Simulation summary

## K₂CrCl₃F (No. 71)
r2SCAN+U results
per-atom electron population of the occupied F(2p) states: 5.7
F 2p-band center vs. VBM (occupied states): -6.27 eV

## Cu₃O₂(AsF₆) (No. 12)
r2SCAN+U+rVV10 results
per-atom electron population of the occupied O(2p) states: 5.2
occupied O 2p band centre relative to EF: -3.39 eV
per-atom electron population of the occupied F(2p) states: 5.4
occupied F 2p band centre relative to EF: -6.35 eV

## C₁₃H₂₀BrNO₂ (No. 2)
r2SCAN+rVV10 results
per-atom electron population of the occupied N(2p) states: 2.5
N 2p-band center vs. VBM (occupied states): -6.27 eV
per-atom electron population of the occupied Br(4p) states: 5.7
Br 4p-band center vs. VBM (occupied states): -0.24 eV

## Nb₄Ru (No. 12)
r²SCAN results
per-atom electron population of the occupied Nb(4d) states: 4.2
occupied Nb 4d band centre relative to EF: -2.09 eV
per-atom electron population of the occupied Ru(4d) states: 7.2
occupied Ru 4d band centre relative to EF: -2.84 eV

## CaMnFeAs₂ (No. 119)
r²SCAN results
per-atom electron population of the occupied As(4p) states: 4.4
occupied As 4p band centre relative to EF: -3.33 eV

## Sc₂GaTe (No. 63)
r²SCAN results
per-atom electron population of the occupied Sc(3d) states: 1.8
occupied Sc 3d band centre relative to EF: -1.92 eV
per-atom electron population of the occupied Ga(4s) states: 1.2
occupied Ga 4s band centre relative to EF: -6.38 eV
per-atom electron population of the occupied Ga(4p) states: 2.6
occupied Ga 4p band centre relative to EF: -2.19 eV

## Ba₃NiIr₂O₉ (No. 194)
r2SCAN+U results
per-atom electron population of the occupied Ba(5p) states: 5.9
occupied Ba 5p band centre relative to EF: -11.85 eV
per-atom electron population of the occupied Ni(3d) states: 8.1
occupied Ni 3d band centre relative to EF: -4.09 eV
per-atom electron population of the occupied Ir(5d) states: 6.4
occupied Ir 5d band centre relative to EF: -4.64 eV

## Fe₂RhPd (No. 123)
r²SCAN results
per-atom electron population of the occupied Fe(3d) states: 6.5
occupied Fe 3d band centre relative to EF: -3.65 eV
per-atom electron population of the occupied Rh(4d) states: 8.4
occupied Rh 4d band centre relative to EF: -2.86 eV
per-atom electron population of the occupied Pd(4d) states: 9.3
occupied Pd 4d band centre relative to EF: -3.77 eV